{"formula": "AgCN2H3 homobilayer", "xc": "r2SCAN+rVV10", "ideal work of separation [J m⁻²]": 0.365, "shear-mode force constant per unit area [GPa/nm]": 16.6, "van der Waals gap (nucleus to nucleus) [angstrom]": 1.79}